DFT results

According to PBEsol+DMFT at 600 K with U = 6.8 eV and no U on the anions, MnSiB2O6 (#148) (u: 6.8, double counting: following, kelvin: 600) has a relative DMFT spectral weight of the magnetic ions at the poorer gap edge (taken as 0 for no gap or a gap set by a wide band) of 13 %.

At the hybrid DFT (HSE06) level, NiNaF4 (#14) shows a theoretical direct gap E_g^dir of 3.12 eV.

At the hybrid DFT (HSE06) level, PtPb2I6 (#14) shows a theoretical direct gap E_g^dir of 1.94 eV.

According to DFT (r2SCAN), CuGd2O4 (#139) has a largest atomic magnetic moment of 6.85 μB, a net magnetization of 0.00 T and a ferromagnetic stabilization energy relative to the lowest competing magnetic order of -27 meV per magnetic atom.

According to DFT (PBE), ordered NiGe0.5Si0.5 (#11) has a unit-cell edge length a of 5.268 Å, a cell parameter along the b axis of 3.424 Å, a c lattice constant of 5.766 Å, a ρ_calc of 6.965 g/cm^3, an avg. NN distance r_NN of 2.317 Å and a ∠(a, c) of the conventional cell of 90.05 degrees.

At the DFT (r2SCAN) level, HfGeAs (#129) shows a ρ_calc of 9.78 g/cm^3, an energy relative to competing phases of 54 meV/atom, an E_coh per atom of 5.08 eV atom⁻¹ and an electronic DOS g(E_F) of 0.31 per eV per atom.

At the hybrid DFT (HSE06) level, Ba4Ac2GeTe5 (P-3m1) shows a theoretical direct gap E_g^dir of 0.68 eV.

At the r2SCAN+rVV10 level, Ca2H2(CN2) (#164) shows a pressure derivative of the average refractive index (dn/dP) of 5.55 10⁻³ per GPa, a maximum acousto-optic figure of merit M_2 for longitudinal waves of 1.81 10⁻¹⁵ s³/kg and a max. Brillouin FOM (n⁷p²/ρv) of 549 10⁻⁹ m² s/kg.

At the PET-OMAD-S (machine-learned potential) level, YB6 (#221) shows an enthalpy of formation of -0.40 eV atom⁻¹.

According to r2SCAN+rVV10, Cs2GeSe3 (C2/m) has a cell volume per atom of 37.0 Å³ per atom.

According to DFT (r2SCAN), CoTi3B2 (#38) has a net magnetization of 0.14 μB/atom.

At the DFT (PBEsol) level, a (001)-oriented surface of galena (PbS) (15.0 Å slab) shows a theoretical minimum direct energy gap of 0.653 eV. Experiment gives bulk PbS (rocksalt, Fm-3m) a smallest direct gap of 0.41 eV (300 K).